DFT results

- RbClO3 (rubidium chlorate) (R3m, no. 160): B3LYP calculated energy band gap 7.39 eV
- P-3m1 AgScSe2(10-10) on I-42m Cu2ZnGeSe4(101): r2SCAN+rVV10 with HSE06 band edges valence band offset E_v(AgScSe2) − E_v(Cu2ZnGeSe4) -0.230 eV, conduction band offset E_c(AgScSe2) − E_c(Cu2ZnGeSe4) 0.325 eV
- V2O3(SeO4)2 (C2/c), interstitial Li: r2SCAN with HSE06 band edges PL band width W(300 K) for hole capture by the 0 state 0.55 eV
- scandium vanadium indium carbide (Sc2VInC) (P4/mmm, no. 123): r²SCAN site-resolved magnetic moment (V) 1.43 Bohr magnetons, site-resolved magnetic moment (In) -0.10 Bohr magnetons, site-resolved magnetic moment (C) -0.15 Bohr magnetons
- lithium samarium germanide (Li8Sm7Ge10) (Cmmm, no. 65): r²SCAN CIE L* 74, a* coordinate in CIELAB color space -1, color parameter b* 1, C* (CIELAB color) 1
- sodium strontium thorium sulfide (Na2SrThS4) (P2/m, no. 10): r2SCAN+rVV10 calculated E_g (direct) 2.76 eV, calculated SOC-corrected band gap 2.71 eV
- rubidium indium telluride (RbInTe2) (I4/mcm, no. 140): HSE06 calculated E_g (direct) 2.24 eV, calculated SOC-corrected band gap 1.68 eV, ρ 5.01 g cm⁻³, E_hull (compound itself excluded from the hull) -53 meV atom⁻¹
- Nb6CN5 (P-6m2, no. 187), O substituting for N (site 2 of 3), 1 in 20: SevenNet-l3i5 (machine-learned potential) ΔE_sub -1.39 eV
- double perovskite La2ZnRhO6: r²SCAN (remark: without LO-TO splitting) highest phonon wavenumber at q = 0 (without LO–TO splitting) 642 cm-1
- CoC2N4H2 (cobalt(II) hydrogencyanamide) (Pnnm, no. 58): r²SCAN site-resolved magnetic moment (Co) 2.53 Bohr magnetons
- delta′-SrSiO3 (P21/c), N on O's site, site 4e at 0.32 0.06 0.54, in the growth that favours it most: r2SCAN with HSE06 band edges E_form (E_F at midgap) 1.24 eV
- O-terminated diamond (111) contacted by Ni3Si: r2SCAN with HSE06 band edges (remark: this method failed its lab check) Schottky barrier to the conduction band 4.26 eV, Schottky barrier to the valence band 1.04 eV
- Al2In2BiAsSb2 (Fmm2, no. 42): TPSS (remark: doubtful: the gap is so narrow that the bands may be inverted) directionally averaged hole effective mass (harmonic mean) 0.058 m_0
- P42/mnm TaO2(100) on R-3 ZnSnF6(01-12): r2SCAN+rVV10 (remark: this method failed a lab check: work of separation) work of interfacial separation 1.17 J/m2
- Ag-Ga-Al compound Ag4GaAl2 (P3m1, no. 156): r²SCAN imaginary part of the interband dielectric function at 3 eV 9.1, imaginary part of the interband dielectric function at 5 eV 3.6
- YbAu2 (I4/mmm): HSE06 calculated energy band gap 0.00 eV
- GaAs (110) [F-43m]/CuInS2 (110) [I-42d] heterojunction: r2SCAN+rVV10 with HSE06 band edges valence band offset E_v(GaAs) − E_v(CuInS2) 0.59 eV
- Rh-Pt-Ga compound Rh4PtGa (Cmmm, no. 65): r²SCAN Ga 4p orbital occupancy per atom 2.2, normalized first moment of the occupied Ga 4p projected density of states about E_F -4.34 eV
- ordered In0.25Ga0.25Al0.5Sb0.5As0.5 (Cm, no. 8): r²SCAN calculated energy band gap 0.00 eV
- CdBe2HgS4 (I-42m): mTASK directionally averaged hole effective mass (harmonic mean) 0.482 m_0
- strontium cerium thorium phosphide (Sr3Ce2ThP6) (C2/m, no. 12): HSE06 calculated energy band gap 1.09 eV
- orthorhombic zinc silicon nitride (Pna2_1, no. 33), O substituting for N, site 4a at 0.06 0.6 0.35, in the growth that favours it most: r2SCAN with HSE06 band edges (remark: further charges may be stable) E_form (E_F at midgap) 0.48 eV
- K2CeAs2O6 (P-3m1, no. 164): r²SCAN As 4s orbital occupancy per atom 1.2, normalized first moment of the occupied As 4s projected density of states about the VBM -6.79 eV, As 4p orbital occupancy per atom 1.8, normalized first moment of the occupied As 4p projected density of states about the VBM -3.31 eV, O 2p orbital occupancy per atom 4.9, normalized first moment of the occupied O 2p projected density of states about the VBM -2.31 eV
- HgF2 (111) [Fm-3m]/GaAs (111)B [F-43m] heterojunction, fit 2: r2SCAN+rVV10 with HSE06 band edges valence band offset E_v(HgF2) − E_v(GaAs) -2.55 eV, conduction band offset E_c(HgF2) − E_c(GaAs) -1.37 eV
- Cs2HfCl4F2 (C2/m): r2SCAN+rVV10 mean Bader charge on cesium atoms 0.89 e, mean Bader charge on hafnium atoms 2.64 e, mean Bader charge on chlorine atoms -0.72 e, mean Bader charge on fluorine atoms -0.77 e
- yttrium telluride (YTe2) (C2/m, no. 12): r2SCAN+rVV10 resistivity–mean free path product along the worst axis 531 ×10⁻¹⁶ Ω m²
- barium gallium antimonide (Ba2GaSb2) (C2/m, no. 12): r2SCAN+rVV10 electric field gradient V_zz at Ga 2.58 ×10²¹ V/m², η_Q(Ga) 0.37, magnitude of the Ga quadrupole coupling constant 10.7 MHz, frequency of the uppermost Ga NQR line 5.46 MHz
- LiBiCuO3 (P-1): r²SCAN formation energy -1.27 eV atom⁻¹
- magnesium zinc sulfide (Mg2ZnS3) (Cc, no. 9): r2SCAN+rVV10 minimum eigenvalue of the hole effective-mass tensor 0.99 m_0, hole effective mass in the heaviest direction 1.57 m_0, splitting between the spin-up and spin-down valence band maxima 0.00 eV, splitting between the top two valence bands at the VBM 0.01 eV
- Sr-Mg-Zn compound Sr3Mg8Zn3 (Immm, no. 71): r²SCAN volume-specific absorption cross-section σ_abs/V of a small sphere in H₂O (400–700 nm) 22 μm²/μm³, volume-specific absorption cross-section σ_abs/V of a small sphere in H₂O (700–1350 nm) 3.7 μm²/μm³
- La4Ge3S12 (R3c): HSE06 calculated energy band gap 3.01 eV
- Hf-Zr-Rh compound Hf2ZrRh (P4/mmm, no. 123): SevenNet-0 (machine-learned potential) lowest zone-centre optic mode frequency (negative when imaginary) 24.03 cm-1